Computed values

1. AgLaSe2 [P21/c]: r²SCAN and r²SCAN+rVV10 highest polar longitudinal optical phonon frequency 207 1/cm
2. ZnSe: r2SCAN meta-GGA highest polar longitudinal optical phonon frequency 248 1/cm; vs measured: zone-centre LO phonon 251 cm⁻¹ (zincblende)
3. Ti2Sc2O7 [C2/m]: r2SCAN meta-GGA highest polar longitudinal optical phonon frequency 998 1/cm
4. Sr3MgIrO6 [R-3c]: PBEsol+U highest polar longitudinal optical phonon frequency 635 1/cm
5. ZnHgS2 [Pmc21]: r2SCAN meta-GGA highest polar longitudinal optical phonon frequency 332 1/cm
6. Ag3Bi3SnS8 [R-3m]: r2SCAN meta-GGA highest polar longitudinal optical phonon frequency 268 1/cm
7. Sn2Ca3Sr [Pmc21]: r2SCAN meta-GGA highest polar longitudinal optical phonon frequency 207 1/cm
8. Ta2O5 [Cmcm]: r2SCAN meta-GGA highest polar longitudinal optical phonon frequency 931 1/cm
9. C6H6Li2O6 [C2/m]: r²SCAN and r²SCAN+rVV10 highest polar longitudinal optical phonon frequency 3566 1/cm
10. Ca3Mn(SO4)2(OH)6·3H2O [P63/mmc]: r²SCAN+U and HSE06 highest polar longitudinal optical phonon frequency 3610 1/cm
11. laurionite-type BaOHCl: r2SCAN meta-GGA highest polar longitudinal optical phonon frequency 3708 1/cm
12. Fe4NiMgO8 [R3m]: r²SCAN+U and HSE06 highest polar longitudinal optical phonon frequency 691 1/cm
13. CaB4O6F2 [P-1]: r2SCAN meta-GGA highest polar longitudinal optical phonon frequency 1529 1/cm
14. BaZnO2 [Cmcm]: r2SCAN meta-GGA highest polar longitudinal optical phonon frequency 661 1/cm
15. C2H8NNaO6P2 [P-1]: r²SCAN and r²SCAN+rVV10 highest polar longitudinal optical phonon frequency 3273 1/cm
16. Cu2GaAlSe4 [I-4]: r2SCAN meta-GGA highest polar longitudinal optical phonon frequency 366 1/cm